orthorhombic ZrSiTe₄ (Cmc2₁, No. 36) by r2SCAN+rVV10 shifted to the HSE06 gap => refractive index na at 589 nm 3.99, refractive index along the b axis at 589 nm 3.85, refractive index at 589 nm for light polarized along c 4.35
monoclinic ZnSr₂F₆ (P2₁/c, No. 14) by r2SCAN shifted to the HSE06 gap => RI at 589 nm (23° from the c axis) 1.46, n(589 nm) at 55° from the a axis 1.47, refractive index along the b axis at 589 nm 1.48
SrYMnSe4 (P21/m) by r2SCAN+rVV10 shifted to the HSE06 gap => refractive index along the b axis at 589 nm 1.07, refractive index at 589 nm normal to the ab plane 2.81, refractive index na at 589 nm 3.10
trigonal GaKPH (P3m1, No. 156) by r2SCAN shifted to the HSE06 gap => index of refraction at 589 nm for light polarized perpendicular to the c-axis 2.75, refractive index at 589 nm for light polarized along c 2.29
C13H15N2O5PS (P-1) by r2SCAN+rVV10 shifted to the HSE06 gap => n(589 nm) at 25° from the a axis 1.60, RI at 589 nm (39° from the c axis) 1.86, index of refraction at 30° to the b-axis for a wavelength of 589 nm 1.93
monoclinic C₄H₈ErNO₈ (P2₁, No. 4) by r2SCAN+rVV10 shifted to the HSE06 gap => refractive index along the b axis at 589 nm 1.61, RI at 589 nm (27° from the c axis) 1.62, n(589 nm) at 30° from the a axis 1.66
CH2N5Rb (Pnma) by r2SCAN+rVV10 shifted to the HSE06 gap => refractive index na at 589 nm 1.51, refractive index along the b axis at 589 nm 1.78, refractive index at 589 nm for light polarized along c 1.79
monoclinic SnRbPO₄ (P2₁/m, No. 11) by r2SCAN shifted to the HSE06 gap => refractive index at 589 nm for light polarized along c 1.68, refractive index n at 589 nm for polarisation normal to (100) 1.72, refractive index along the b axis at 589 nm 1.73
EuY2Se4 (Pnma) by r2SCAN+rVV10 shifted to the HSE06 gap => refractive index na at 589 nm 2.69, refractive index along the b axis at 589 nm 2.49, refractive index at 589 nm for light polarized along c 2.61
Sr6Bi2PN (P21/c) by r2SCAN+rVV10 shifted to the HSE06 gap => refractive index along the b axis at 589 nm 3.63, n(589 nm) at 14° from the a axis 3.64, RI at 589 nm (21° from the c axis) 3.72
K3Ce2NpN6 (C2/m) by r2SCAN shifted to the HSE06 gap => refractive index at 589 nm normal to the ab plane 2.25, refractive index along the b axis at 589 nm 2.93, refractive index na at 589 nm 2.93
rhombohedral PaNaAs₂ (R3̄m, No. 166) by r2SCAN+rVV10 shifted to the HSE06 gap => index of refraction at 589 nm for light polarized perpendicular to the c-axis 5.97, refractive index at 589 nm for light polarized along c 3.54
TlAmMo2O8 (P4/nnc) by r2SCAN shifted to the HSE06 gap => index of refraction at 589 nm for light polarized perpendicular to the c-axis 2.04, refractive index at 589 nm for light polarized along c 2.08
tetragonal CuRb₂BrF₆ (I4/mmm, No. 139) by r2SCAN shifted to the HSE06 gap => index of refraction at 589 nm for light polarized perpendicular to the c-axis 4.65, refractive index at 589 nm for light polarized along c 1.80
monoclinic HfSc₂Na₂Se₆ (C2/m, No. 12) by r2SCAN+rVV10 shifted to the HSE06 gap => refractive index at 589 nm normal to the ab plane 2.56, refractive index na at 589 nm 3.03, refractive index along the b axis at 589 nm 3.04
NaPbVO4 (P21/m) by r2SCAN+rVV10 shifted to the HSE06 gap => n(589 nm) at 9° from the a axis 2.06, refractive index along the b axis at 589 nm 2.06, 589 nm index of refraction with vibration direction nearly normal to (001) 2.16
monoclinic Bi₂PmLi₃S₆ (C2/m, No. 12) by r2SCAN shifted to the HSE06 gap => refractive index at 589 nm normal to the ab plane 2.94, refractive index na at 589 nm 3.11, refractive index along the b axis at 589 nm 3.13
trigonal InScTeO₆ (P312, No. 149) by r2SCAN shifted to the HSE06 gap => index of refraction at 589 nm for light polarized perpendicular to the c-axis 2.00, refractive index at 589 nm for light polarized along c 1.95
Cs2RbPbBr5 (Immm) by r2SCAN+rVV10 shifted to the HSE06 gap => refractive index na at 589 nm 1.95, refractive index along the b axis at 589 nm 1.82, refractive index at 589 nm for light polarized along c 1.84
triclinic C₂₀H₁₀O₁₈Sm₂ (P1̄, No. 2) by r2SCAN+rVV10 shifted to the HSE06 gap => RI at 589 nm (41° from the c axis) 1.66, n(589 nm) at 29° from the a axis 1.89, index of refraction at 29° to the b-axis for a wavelength of 589 nm 1.96
rhombohedral Zr₃HgRb₂O₈ (R3m, No. 160) by r2SCAN shifted to the HSE06 gap => index of refraction at 589 nm for light polarized perpendicular to the c-axis 1.98, refractive index at 589 nm for light polarized along c 1.77
monoclinic C₃S₂Cl₄ (P2₁/c, No. 14) by r2SCAN+rVV10 shifted to the HSE06 gap => n(589 nm) at 12° from the a axis 1.65, refractive index along the b axis at 589 nm 2.28, RI at 589 nm (46° from the c axis) 2.30
triclinic C₁₃H₈BrNO₃S (P1̄, No. 2) by r2SCAN+rVV10 shifted to the HSE06 gap => n(589 nm) at 48° from the a axis 1.61, RI at 589 nm (25° from the c axis) 2.18, n(589 nm) at 42° from the a axis 2.80
trigonal NpMnTlCl₆ (P3̄1c, No. 163) by r2SCAN+U+rVV10 shifted to the HSE06 gap => index of refraction at 589 nm for light polarized perpendicular to the c-axis 1.81, refractive index at 589 nm for light polarized along c 1.78